Simulation summary

Crystal & Space group & Method & Remark & Magnetic moment [μB per formula unit] \\
\hline
Hf$_4$Li$_2$Te$_9$ & P321, no. 150 & r2SCAN+rVV10 & - & 0.00 \\
CrS$_4$Sc$_2$ & C2/m, no. 12 & hybrid DFT (HSE06) & another spin order may be lower & 4.00 \\
α-tellurium dioxide & P4$_1$2$_1$2, no. 92 & r2SCAN+rVV10 & - & 0.00 \\
LaHfO & P-3 & DFT (r2SCAN) & the magnetic order is undecided & 0.01 \\
FeRh$_2$Sr$_2$ & Immm, no. 71 & DFT (LDA) & not the ground state & 3.35 \\
chalcopyrite copper gallium sulfide & I$\bar{4}$2d, no. 122 & DFT (r2SCAN) & - & 0.00 \\
LiN$_6$NaZr$_4$ & P3$_1$12, no. 151 & DFT (r2SCAN) & - & 0.00 \\
F$_6$HfTl$_2$ & C2/m, no. 12 & DFT (r2SCAN) & - & 0.00 \\
Fe$_4$GaIr$_2$Sn & P$\bar{4}$m2, no. 115 & hybrid DFT (HSE06) & another spin order may be lower & 12.91 \\
O$_4$RaSnSr & P4/nmm, no. 129 & DFT (r2SCAN) & - & 0.00 \\
SbF$_5$ (antimony pentafluoride) & Cmc2$_1$, no. 36 & r2SCAN+U & - & 0.00 \\
Mn4Pt3CuSb4 & P-43m & DFT (r2SCAN) & - & 17.19 \\